We ran r2SCAN+rVV10 on Br2Pt (space group Immm, orthorhombic) and found that its unit-cell volume (6 atoms) is 161.3 Å³. When CoCu2 (space group I4/mmm, tetragonal) is calculated with LDA, the unit cell volume is 63.40 Å³ and the number of formula units Z is 2.